| Compound | Space group | Functional | Result |
|---|---|---|---|
| SnPt2O6 | C2/m | r²SCAN+D3(BJ) | unit-cell volume 218.3 Å³; number of formula units Z 2 |
| IrCuAl2 | P4/mmm | GGA-PBE | unit-cell volume (Z = 1) 54.27 Å³ |
| Mg4HfGeO8 | F-43m | PET-OMat-S (machine-learned potential) | unit-cell volume 621.4 Å³; number of atoms in the cell 56 |
| germanium | - | r²SCAN | unit-cell volume (8 atoms) 182.6 Å³ |
| TlAgF4 | I-4m2 | r²SCAN+rVV10 | unit-cell volume 226.0 Å³; number of atoms in the cell 12; volume per atom 18.83 Å³ |
| Tl3Er2ScTe6 | C2/m | r²SCAN+rVV10 | unit-cell volume (Z = 2) 784.3 Å³ |
| Ni3AgAl4 | P4/mmm | GGA-PBEsol | unit-cell volume (8 atoms) 102.0 Å³; volume per atom 12.76 Å³ |
| rock-salt indium monoselenide | - | SOGGA | unit-cell volume 193.5 Å³; number of formula units Z 4 |